face-centered cubic Pd(100)/B2 PrHg(100) junction, lattice match 3
functional: r2SCAN+rVV10
ideal work of separation: 4.32 J/m2
shortest nearest-neighbour distance across the interface: 2.88 angstrom
contact potential Vc: 1.99 eV

Be5Te3Se2 (C2), temperature: 300
functional: r²SCAN
largest principal value of the r2SCAN BTE lattice thermal conductivity tensor at 300 K: 37.64 W/m-K
mean κ_lat at 300 K with no phonon–isotope scattering (r2SCAN phonon BTE): 50.38 W/m-K
4ph scattering rate Γ_4ph normalised by the total rate for heat-carrying modes at 300 K (BTE with r2SCAN force constants): 5.3 %
Λ50 at 300 K (phonon BTE, r2SCAN): 191.6 nm
phononic thermal conductivity κph parallel to the crystallographic a axis at 300 K from the BTE at the r2SCAN level: 35.09 W/m-K
b-axis lattice thermal conductivity at 300 K from the Boltzmann transport equation with r2SCAN: 34.31 W/m-K

rhombohedral Al₂Ti₃ (R3̄m)
functional: EAM (force field)
bulk modulus B0: 85 GPa

rhombohedral La₃ScSe₈Sr₃ (R3̄m)
functional: r2SCAN+rVV10
reflectance at 450 nm: 18 %
reflectance at 550 nm: 13 %
reflectance at 633 nm: 12 %
reflectance at 650 nm: 13 %

SeZn, +3% uniaxial strain parallel to [001]
functional: r2SCAN+D3(BJ)-ATM
lowest zone-centre optic mode frequency (negative when imaginary): 204.4 cm^-1
relative permittivity εr (electronic contribution, averaged over directions): 6.417
isotropically averaged refractive index n(λ → ∞): 2.533
measured: unstrained SeZn (F-43m): refractive index = 2.44 (at 2300 nm); unstrained SeZn (cubic, F-43m): electronic permittivity = 5.9

C32H30Cu2N6O6 (P-1)
functional: r2SCAN+rVV10
shear modulus: 7.1 GPa
Young's modulus (Y): 18.2 GPa
negative ratio of transverse to axial strain: 0.28
mass per unit volume: 1.66 g cm⁻³
bulk modulus: 12.2 GPa
universal anisotropy index A^U: 6.7

Rb2BaMgF6 (P21/c)
functional: r²SCAN
hole mass 14° off the a-axis: 37 m0
hole effective mass at 14 degrees from the direction perpendicular to the ab plane: 45 m0

orthorhombic Ba₂GaS₅Ti (Cmc2₁)
functional: r2SCAN+rVV10
magnon energy bandwidth: 52 meV

orthorhombic PtRhRuZr (Pmmm)
functional: r²SCAN
Zr 4d projected DOS at the Fermi level (states/eV per Zr atom): 0.48
Ru 4d projected DOS at the Fermi level (states/eV per Ru atom): 1.43
Rh 4d projected DOS at the Fermi level (states/eV per Rh atom): 0.64
Pt 5d projected DOS at the Fermi level (states/eV per Pt atom): 0.32

monoclinic CoO₆TiY₂ (P2₁/c), T/K = 600
functional: r2SCAN+U
a-axis κph within one 100 nm crystallite: 2.3 W/m-K
κL along b in a single 100 nm grain: 2.3 W/m-K
lattice thermal conductivity along the c axis within a single 100 nm grain: 2.1 W/m-K

rhombohedral CdIn₂O₄ (R3m)
functional: SevenNet-0 (machine-learned potential)
elastic tensor component C44: 33.58 GPa
νH: 0.362
polycrystalline P-wave velocity: 5.220 km s⁻¹
isotropic aggregate VS: 2.425 km s⁻¹
θD from elastic constants: 333.4 K

fluorite CdF2 (Fm-3m)
functional: r²SCAN
phonon contribution to the Helmholtz free energy (T = 50 K): 42 meV per atom
phonon contribution to the Helmholtz free energy (T = 100 K): 39 meV per atom
phonon contribution to the Helmholtz free energy (T = 200 K): 25 meV per atom
phonon contribution to the Helmholtz free energy (T = 298 K): 1 meV per atom
phonon contribution to the Helmholtz free energy (T = 600 K): -113 meV per atom
phonon contribution to the Helmholtz free energy (T = 1000 K): -323 meV per atom